Simulation summary

With r2SCAN, we obtain for Fr3Cs2HBr4 (C2/m) a unit cell volume of 960.6 Å³ and a number of atoms in the cell of 20.
Calculations on FeAl3O6 (R3) with PBEsol yield a unit cell volume (hexagonal axes, 30 atoms) of 268.2 Å³.
With SevenNet-l3i5 (machine-learned potential), we obtain for Zr6InSi (Pm-3) a unit cell volume (8 atoms) of 168.3 Å³.
With r2SCAN+rVV10, we obtain for Ga4Bi3As (P-43m) a cell volume V (Z = 1) of 232.5 Å³ and a volume per atom of 29.06 Å³.
Calculations on Ta2Al3Sn (Fmmm) with PBEsol yield a conventional cell volume (24 atoms) of 513.8 Å³ and a volume per atom of 21.41 Å³.
Calculations on SnGe2O6 (Pbcn) with r2SCAN yield a cell volume V (Z = 4) of 359.3 Å³ and a volume per atom of 9.980 Å³.
With r2SCAN, we obtain for Zn2Sb2O7 (C2/c) a conventional cell volume (Z = 4) of 625.2 Å³ and a volume per atom of 14.21 Å³.
Calculations on AlSnO(BO3) (Pnma) with r2SCAN+rVV10 yield a unit-cell volume (28 atoms) of 321.2 Å³.
Calculations on MgZn2-type ErOs2 with r2SCAN yield a conventional cell volume (Z = 4) of 210.5 Å³ and a volume per atom of 17.54 Å³.
Calculations on Ca2CdO3 (P-3m1) with r2SCAN yield a unit cell volume (6 atoms) of 81.64 Å³ and a volume per atom of 13.61 Å³.
With PBEsol, we obtain for Pb2SSe (P4/mmm) a conventional cell volume of 108.3 Å³ and a number of formula units Z of 1.
With r2SCAN+SOC, we obtain for TiTa2NbC4 (Pmm2) a volume of the unit cell of 87.34 Å³ and a number of formula units Z of 1.
Calculations on Pd5AuH4 (C2/m) with r2SCAN yield a unit cell volume of 214.6 Å³, a number of formula units Z of 2 and a volume per atom of 10.73 Å³.
Calculations on NiFe9 (P-6m2) with PBEsol yield a volume of the unit cell (Z = 1) of 99.08 Å³.
Calculations on CoPdAgIn (Pmmm) with r2SCAN yield a volume of the unit cell (4 atoms) of 64.34 Å³ and a volume per atom of 16.09 Å³.
With PET-OMat-S (machine-learned potential), we obtain for CrCo5 (P-62m) a unit-cell volume (Z = 1) of 64.79 Å³.
Calculations on MgHgSe2 (I-42d) with PBEsol yield a unit cell volume (16 atoms) of 439.2 Å³.
Calculations on Sr6Zn2Bi (Immm) with r2SCAN yield a cell volume V (Z = 4) of 1391 Å³.
With r2SCAN, we obtain for YNi9Zn2 (R-3m) a volume of the unit cell (hexagonal axes, Z = 3) of 451.1 Å³.
With r2SCAN, we obtain for Ru4Mo3 (I4/mmm) a unit-cell volume of 208.5 Å³ and a number of atoms in the cell of 14.
With r2SCAN, we obtain for La2ZnAl3 (P63/mmc) a volume of the conventional unit cell (12 atoms) of 264.2 Å³ and a volume per atom of 22.02 Å³.
Calculations on CrBeB (Cmcm) with r2SCAN yield a unit cell volume (Z = 4) of 102.2 Å³ and a volume per atom of 8.520 Å³.
With HSE06+D3(BJ), we obtain for HgNO2 (P21/c) (remark: doubtful: it relaxed to a cell whose proportions differ from the given one's by over 8%) a unit cell volume (16 atoms) of 278.1 Å³.
With r2SCANh, we obtain for PbCdP2Se6 (P21) a unit cell volume (20 atoms) of 535.4 Å³.